Computed values

Compound & Space group & Functional & Remark & Result \\
\hline
RbNaPb$_{2}$Se$_{3}$ & No. 5 & r²SCAN+rVV10 & - & magnetic moment per formula unit 0.00 μB \\
ThCr2Si2-type BaCo$_{2}$As$_{2}$ & No. 139 & DFT-PBE & other calculations of this phase find no net moment & net moment 1.02 μB/formula unit \\
Sc$_{3}$Ti$_{2}$Si$_{3}$ & No. 193 & DFT (r2SCAN) & the magnetic order is undecided & total spin moment per formula unit 2.10 μB \\
ScBiFe2O6 & P4/mmm & DFT-PBEsol & another spin order may be lower & net magnetic moment per formula unit 5.05 μB \\